Calculated properties

Compound & Space group & Theory & Remark & Formation enthalpy [eV/atom] \\
\hline
α-Zr₂N₂S & - & WC & doubtful: it includes the strain energy of another functional's geometry & -2.03 \\
Au₂CdGeSe₄ & Amm2, no. 38 & SCAN & doubtful: it includes the strain energy of another functional's geometry & -0.14 \\
calcium hafnium oxide Ca₄Hf₃O₁₀ & I4/mmm, no. 139 & r2SCAN & - & -3.54 \\
gold bismuth antimonide Au₁₂Bi₃Sb & Fmm2, no. 42 & PBEsol & - & 0.01 \\
lanthanum platinum telluride La₂PtTe & R3̄m, no. 166 & r²SCAN+rVV10 & - & -1.51 \\
HfSn3O8 & C222 & LAK & doubtful: it includes the strain energy of another functional's geometry & -2.45 \\
KFe₄Si₃O₁₂ & P1, no. 1 & r²SCAN+U & - & -2.35 \\
K4Er(P3O9)2Cl·3H2O & P63/m & r2SCAN & - & -2.22 \\
iron aluminum germanide FeAlGe₂ & Pmma, no. 51 & r2SCAN & - & 0.06 \\
SrZnGa₂ intermetallic & Cmcm, no. 63 & PBEsol & - & -0.35 \\
Ag₂GaBSe₄ & Aem2, no. 39 & SevenNet-0 (machine-learned potential) & - & -0.24 \\
Ba2CdAl7 & P-4m2 & r2SCAN & - & -0.28 \\
Hf3Rh2CoAl3 & P-62m & MS-B86bl & - & -0.77 \\
Cr2SnPoO8 & Cmmm & r²SCAN+U & - & -1.71 \\
copper zinc oxide Cu₂ZnO₄ & I4₁/a, no. 88 & r²SCAN+U & - & -0.84 \\
Sr₂YZn₆ intermetallic & P6/mmm, no. 191 & r2SCAN & - & -0.27 \\